Compound	Symmetry	System	Theory	Maximum power factor per unit relaxation time (PF/τ) at room temperature [×10¹⁰ W/(m K² s)]	Maximum power factor per unit relaxation time (PF/τ) at 600 K [×10¹⁰ W/(m K² s)]	Maximum power factor per unit relaxation time (PF/τ) at 900 K [×10¹⁰ W/(m K² s)]
Ca2WO5	P21/c	mobile holes (h⁺)	HSE06 + spin-orbit coupling	6.9	9.3	11